Calculated properties

r2SCAN meta-GGA predicts that intermetallic PtSn2 [No. 58] has a reflectivity for light of wavelength 450 nm of 54 %, a reflectivity for light of wavelength 550 nm of 44 %, a reflectivity for light of wavelength 633 nm of 46 % and a reflectivity for light of wavelength 650 nm of 47 %.